formula, space group, method, electronic specific heat coefficient Cel/T [mJ/(mol K²)]
TiPd2Zn3, P4mm, PBEsol+DMFT, 18.000
orthorhombic Pt3V, Pmmn, PBEsol+DMFT, 11.484